{"compound": "AsNiRh", "space_group": "P4/nmm", "method": "the relaxation of a second structure type (r²SCAN)", "ΔE_g^DFT (initial phase → half-Heusler) [eV]": 0.00, "volume difference of the half-Heusler phase relative to the original structure [%]": 10.1}
{"compound": "BiCaNa", "space_group": "P4/nmm", "method": "the relaxation of a second structure type (r²SCAN)", "ΔE_g^DFT (initial phase → half-Heusler) [eV]": 0.80, "volume difference of the half-Heusler phase relative to the original structure [%]": 13.4}